Calculated properties

PBEsol+U+V gives Fe₂BaO₄ [Cmc2₁, #36] (element: Fe) a mean U by linear response of 6.26 eV, a mean V to the ligands by linear response of 1.48 eV and a d share of the valence-band top by PBEsol+U+V of 13 %.